Simulation summary

- CaSO₄ (anhydrous calcium sulfate) [I4₁/amd]: DFT-r2SCAN ε∞ (r2SCAN) 2.63; vs lab value: CaSO4 (anhydrite, Cmcm): electronic permittivity 2.5 (polycrystal, at optical frequencies)
- Ba2SrTeO6 [R-3]: DFT-r2SCAN ε∞ (r2SCAN) 3.63